compound & method & result \\
\hline
Fm-3m CaSe(100) on Pmna PdP2O6(010) & r2SCAN+rVV10 & shortest interatomic distance across the interface 2.29 Å \\
HfN (100)/HfSe$_2$ (0001) interface & r2SCAN+rVV10 & shortest interatomic distance across the interface 2.76 Å; dipole-induced potential shift at the interface -2.81 eV \\
Na (111)/RbTmO$_2$ (0001) interface & r2SCAN+rVV10 & shortest interatomic distance across the interface 4.17 Å; dipole-induced potential shift at the interface 1.24 eV \\
Fd-3m TiW(110) [bcc (110)] on I4mm BaSrTi2O6(100) [perovskite (110)] & r2SCAN+rVV10 & shortest interatomic distance across the interface 2.05 Å; dipole-induced potential shift at the interface 0.81 eV \\
Mo$_3$Ga (110)/CuAlSe$_2$ (101) interface & r2SCAN+rVV10 & shortest interatomic distance across the interface 2.49 Å; dipole-induced potential shift at the interface -0.805 eV \\
P63/mmc Ti(10-10) on Fm-3m NaI(100) & r2SCAN+rVV10 & shortest interatomic distance across the interface 2.88 Å; dipole-induced potential shift at the interface 1.20 eV \\
RuAl (110)/AlSb (110) interface & r2SCAN+rVV10 & shortest interatomic distance across the interface 2.41 Å; dipole-induced potential shift at the interface 0.37 eV \\
NiSi (001)/K$_2$PtS$_2$ (011) interface & r2SCAN+rVV10 & shortest interatomic distance across the interface 2.28 Å; dipole-induced potential shift at the interface 2.79 eV \\
WN (10-10)/Si (100) interface & r2SCAN+rVV10 & shortest interatomic distance across the interface 1.80 Å; dipole-induced potential shift at the interface 0.39 eV \\
PrMg (100)/t-ZrO$_2$ (001) interface & r2SCAN+rVV10 & shortest interatomic distance across the interface 2.28 Å; dipole-induced potential shift at the interface -1.24 eV \\
Fm-3m Au(100) on Cmcm Sr2Ta2O7(010), fit 2 & r2SCAN+rVV10 & shortest interatomic distance across the interface 2.55 Å; dipole-induced potential shift at the interface 0.747 eV \\
LiOH (001)/Cu$_3$TaS$_4$ (100) interface & r2SCAN+rVV10 & shortest interatomic distance across the interface 2.18 Å \\
I41/amd YSi2(001) on R-3m B6O(0001) & r2SCAN+rVV10 & shortest interatomic distance across the interface 2.02 Å; dipole-induced potential shift at the interface -0.27 eV \\
WSi$_2$ (110)/rhombohedral BaTiO$_3$ (11-20) interface & r2SCAN+rVV10 & shortest interatomic distance across the interface 2.03 Å; dipole-induced potential shift at the interface 0.685 eV \\
Ti$_5$Si$_3$ (10-10)/HfO$_2$ (010) (Pbca) interface & r2SCAN+rVV10 & shortest interatomic distance across the interface 2.01 Å; dipole-induced potential shift at the interface -0.36 eV \\
Ta$_2$C (0001)/GaGeTe (0001) interface & r2SCAN+rVV10 & shortest interatomic distance across the interface 2.75 Å; dipole-induced potential shift at the interface 0.819 eV \\
BaPd (010)/HfPdSn (100) interface & r2SCAN+rVV10 & shortest interatomic distance across the interface 2.68 Å; dipole-induced potential shift at the interface -1.81 eV \\
Cu (111)/SrGa$_2$Te$_4$ (110) interface, lattice match 2 & r2SCAN+rVV10 & shortest interatomic distance across the interface 2.39 Å; dipole-induced potential shift at the interface -0.238 eV \\
C2/m Ni3Sn4(100) on Pnna GeAsSe(001) & r2SCAN+rVV10 & shortest interatomic distance across the interface 2.25 Å \\
Ti$_3$O (0001)/GaSb (111)A interface & r2SCAN+rVV10 & shortest interatomic distance across the interface 2.61 Å; dipole-induced potential shift at the interface 0.909 eV \\
F-43m TiCoSb(100) on I-42d MgGeP2(001) & r2SCAN+rVV10 & shortest interatomic distance across the interface 2.17 Å \\
ZrRh$_3$ (100)/t-HfO$_2$ (001) interface & r2SCAN+rVV10 & shortest interatomic distance across the interface 2.07 Å; dipole-induced potential shift at the interface 0.48 eV \\
NbRh$_3$ (100)/ZnGa$_2$O$_4$ (100) interface & r2SCAN+rVV10 & shortest interatomic distance across the interface 1.90 Å \\
PtSi (011)/YOF (01-12) interface & r2SCAN+rVV10 & shortest interatomic distance across the interface 1.70 Å; dipole-induced potential shift at the interface 1.97 eV \\